First-principles data

Within r2SCAN with HSE06 band edges, interstitial O ($\mathrm{O_{i}}$) in Zn$_{3}$BeO$_{4}$ (space group Pmn2$_{1}$, no. 31) (remark: further charges may be stable) is found to have a (+/0) defect level above the top of the valence band of 0.93 eV, a (+/0) defect level below the bottom of the conduction band of 2.55 eV, a (0/2-) defect level above the top of the valence band of 3.10 eV and a (0/2-) defect level below the bottom of the conduction band of 0.38 eV.
Within r2SCAN+U, MnGeF$_{6}$ (space group P2$_{1}$/c, no. 14) is found to have an energy separation to the next valence band of the same spin of 0.13 eV.
Within r2SCAN+U+rVV10, WOI3 (space group P42/mnm) (remark: may be too low, without LO-TO splitting) is found to have a max. phonon frequency of 829 cm^-1.
a rhombohedral Bi$_{2}$Se$_{3}$ (0001)/rhombohedral Bi$_{2}$GeTe$_{4}$ (0001) stack was studied in r2SCAN+rVV10, where its interface separation energy equals 0.319 J/m² and its minimum interfacial distance equals 3.74 angstrom.